Simulation summary

Ni [Fm-3m] was studied in r2SCAN meta-GGA, where its unit cell volume (4 atoms) equals 42.10 Å³ and its volume per atom equals 10.53 Å³.

VNi12Al3 [P4/mmm] was studied in r2SCAN meta-GGA, where its unit cell volume (16 atoms) equals 174.6 Å³.

Within PBE0, Ga₄B₃N₇ [R3m, no. 160] is found to have a unit cell volume (hexagonal axes, Z = 3) of 376.4 Å³.

AlGa₂CuSc₃Ge₂ [Amm2, no. 38] was studied in DFT (PBEsol), where its unit cell volume equals 302.2 Å³ and its number of atoms in the cell equals 18.

Within r2SCAN meta-GGA, Ca₄GeN₄ [P4̄3n, no. 218] is found to have a unit cell volume (72 atoms) of 1049 Å³ and a volume per atom of 14.57 Å³.

Cd2ZnWO6 [P21/c] was studied in PET-MAD-S 1.6 (machine-learned potential), where its unit cell volume equals 228.6 Å³ and its number of atoms in the cell equals 20.

Within r²SCANh, Mg8Be8PbSn15P32 [P-4] is found to have a unit cell volume (Z = 1) of 1424 Å³ and a volume per atom of 22.25 Å³.

Within PBE+D3(BJ), B₄N₃As [Imm2, no. 44] is found to have a unit cell volume of 173.9 Å³, a number of atoms in the cell of 16 and a volume per atom of 10.87 Å³.

ScBiO3 [Pm-3m] was studied in MACE-MPA-0 (machine-learned potential), where its unit cell volume (Z = 1) equals 68.24 Å³.

Within r2SCAN meta-GGA, Ca [Im-3m] is found to have a unit cell volume (2 atoms) of 86.61 Å³.

Within DFT (PBE), AlZr₃C₂ MAX phase is found to have a unit cell volume (12 atoms) of 191.6 Å³.

rocksalt titanium(III) nitride was studied in BLYP, where its unit cell volume equals 79.37 Å³, its number of atoms in the cell equals 8 and its volume per atom equals 9.922 Å³.

Pt₂YMgSi₂ [P3̄m1, no. 164] was studied in PET-OMat-S (machine-learned potential), where its unit cell volume (Z = 1) equals 106.3 Å³.

Ga₅N₄As [I4̄m2, no. 119] was studied in AM05, where its unit cell volume equals 268.8 Å³, its number of formula units Z equals 2 and its volume per atom equals 13.44 Å³.

Within r2SCAN meta-GGA, Zn₃PtRh₂Zr₃ [P6̄2m, no. 189] is found to have a unit cell volume (Z = 1) of 152.6 Å³.

Within GFN1-xTB (tight binding), GeBi₄Te₇ [P3̄m1, no. 164] is found to have a unit cell volume (Z = 1) of 346.5 Å³.

Within r²SCAN+rVV10, A15 molybdenum is found to have a unit cell volume (8 atoms) of 126.2 Å³ and a volume per atom of 15.77 Å³.

Within SevenNet-l3i5 (machine-learned potential), In₃AuP₂Te₂ [P4̄m2, no. 115] is found to have a unit cell volume of 242.7 Å³ and a number of atoms in the cell of 8.

Au₂ZrSc [Pm, no. 6] was studied in r2SCAN meta-GGA, where its unit cell volume (Z = 1) equals 80.80 Å³ and its volume per atom equals 20.20 Å³.

ZrHfCo₄Si₃Ge [Amm2, no. 38] was studied in DFT (PBE), where its unit cell volume equals 275.0 Å³ and its number of atoms in the cell equals 20.

BaHAt [P4/nmm, no. 129] was studied in DFT (PBEsol), where its unit cell volume (6 atoms) equals 173.3 Å³.

PtMn₄Nb [F4̄3m, no. 216] was studied in r2SCAN meta-GGA, where its unit cell volume (Z = 4) equals 334.1 Å³.

Within r²SCAN+U, FePb₂LiO₄ [C2, no. 5] is found to have a unit cell volume (16 atoms) of 244.8 Å³.

Within DFT (PBE), Au3Al [Pm-3m] is found to have a unit cell volume (4 atoms) of 68.93 Å³.